DFT results

Q: What does r²SCAN+rVV10 give for an orthorhombic TiSi (110)/cubic In2O3 (110) stack?
A: The shortest distance across is 1.66 Å and the interface dipole is 0.241 eV.

Task: estimate the r²SCAN+rVV10 result for an orthorhombic Y4C5 (010)/cubic ZnS (110) stack.
Answer: shortest distance across 1.97 Å and interface dipole -1.53 eV

Task: estimate the r²SCAN+rVV10 result for a cubic LaSn3 (111)/rhombohedral InSe (0001) stack.
Answer: shortest distance across 3.22 Å and interface dipole -0.54 eV

Task: estimate the r²SCAN+rVV10 result for a cubic SrPd2 (110)/cubic GaP (110) stack.
Answer: shortest distance across 2.32 Å and interface dipole -1.03 eV

Task: estimate the r²SCAN+rVV10 result for Pm-3m CoAl(110) on Pnma Ca3SiO(100).
Answer: shortest distance across 2.65 Å and interface dipole 2.68 eV

Task: estimate the r²SCAN+rVV10 result for a body-centered cubic Na (110)/tetragonal NiF2 (110) stack.
Answer: shortest distance across 2.30 Å and interface dipole -2.71 eV

Q: What does r²SCAN+rVV10 give for a trigonal SiO2 (10-10)/tetragonal Ca3BN3 (110) stack?
A: The shortest distance across is 1.51 Å.

Q: What does r²SCAN+rVV10 give for I4/mcm CuAl2(211) on C2/c Y2GeO5(20-1)?
A: The shortest distance across is 1.80 Å and the interface dipole is 1.08 eV.

Q: What does r²SCAN+rVV10 give for a tetragonal Fe2B (211)/orthorhombic BaB2Se6 (001) stack?
A: The shortest distance across is 2.05 Å and the interface dipole is 0.22 eV.

Task: estimate the r²SCAN+rVV10 result for a cubic Fe (100)/orthorhombic Sr3Sn2O7 (100) stack.
Answer: shortest distance across 2.02 Å and interface dipole 2.55 eV

Task: estimate the r²SCAN+rVV10 result for P6/mmm NbAu2(10-10) on Fm-3m RbCl(100).
Answer: shortest distance across 2.63 Å and interface dipole 2.82 eV

Q: What does r²SCAN+rVV10 give for a cubic La (111)/hexagonal WS2 (0001) stack?
A: The shortest distance across is 2.97 Å and the interface dipole is -1.06 eV.

Q: What does r²SCAN+rVV10 give for P42/nmc HfO2(001) on P42/mnm GeO2(100), fit 2?
A: The shortest distance across is 1.77 Å.

Task: estimate the r²SCAN+rVV10 result for a body-centered cubic K (110)/α-CaF2 (110) stack, coincidence cell 3.
Answer: shortest distance across 2.63 Å and interface dipole 1.48 eV

Q: What does r²SCAN+rVV10 give for a hexagonal La (0001)/tetragonal Bi2O2Se (101) stack?
A: The shortest distance across is 2.35 Å.

Task: estimate the r²SCAN+rVV10 result for an orthorhombic YSi (010)/trigonal SnS2 (0001) stack.
Answer: shortest distance across 2.57 Å and interface dipole -2.77 eV

Q: What does r²SCAN+rVV10 give for a B1 ThSe (100)/cubic CdS (100) stack?
A: The shortest distance across is 3.00 Å and the interface dipole is -0.963 eV.

Q: What does r²SCAN+rVV10 give for a tetragonal NbP (001)/hexagonal GaN (10-10) stack?
A: The shortest distance across is 2.08 Å.

Task: estimate the r²SCAN+rVV10 result for a cubic SiC2N4 (100)/tetragonal InGaSb2 (100) [zincblende (110)] stack.
Answer: shortest distance across 1.89 Å

Task: estimate the r²SCAN+rVV10 result for a tetragonal ScPO4 (100)/cubic Si (111) stack.
Answer: shortest distance across 1.83 Å

Q: What does r²SCAN+rVV10 give for a trigonal SiO2 (01-11)/cubic InP (110) stack?
A: The shortest distance across is 1.68 Å.

Task: estimate the r²SCAN+rVV10 result for a body-centered cubic Nb (110)/bixbyite Gd2O3 (110) stack.
Answer: shortest distance across 2.02 Å and interface dipole 3.11 eV

Task: estimate the r²SCAN+rVV10 result for a face-centered cubic Al (100)/B1 LiF (100) stack.
Answer: shortest distance across 3.09 Å and interface dipole 0.705 eV

Q: What does r²SCAN+rVV10 give for a tetragonal SrGa4 (101)/orthorhombic K2PtS2 (011) stack?
A: The shortest distance across is 2.94 Å and the interface dipole is 0.48 eV.

Task: estimate the r²SCAN+rVV10 result for a cubic GaSb (100)/B3 AlSb (100) stack, coincidence cell 2.
Answer: shortest distance across 2.65 Å

Q: What does r²SCAN+rVV10 give for Fm-3m LaS(100) on P41212 TeO2(101)?
A: The shortest distance across is 2.24 Å and the interface dipole is -2.10 eV.

Q: What does r²SCAN+rVV10 give for a cubic ZnAl2O4 (111)/rhombohedral MgTiO3 (01-12) stack?
A: The shortest distance across is 1.80 Å.

Task: estimate the r²SCAN+rVV10 result for a tetragonal TiAl (001)/cubic BaSe (100) stack, coincidence cell 2.
Answer: shortest distance across 2.67 Å and interface dipole 2.42 eV

Q: What does r²SCAN+rVV10 give for a tetragonal W2B (001)/orthorhombic Sr3Sn2O7 (100) stack?
A: The shortest distance across is 2.01 Å and the interface dipole is 3.79 eV.

Task: estimate the r²SCAN+rVV10 result for a hexagonal MoP (10-10)/tetragonal NbP (001) stack, coincidence cell 2.
Answer: shortest distance across 2.51 Å

Q: What does r²SCAN+rVV10 give for a cubic Co2MnSi (110)/rhombohedral NaHF2 (01-12) stack?
A: The shortest distance across is 2.11 Å and the interface dipole is 0.86 eV.

Task: estimate the r²SCAN+rVV10 result for a cubic Ir (110)/monoclinic Bi2O3 (10-1) stack.
Answer: shortest distance across 2.00 Å and interface dipole 1.39 eV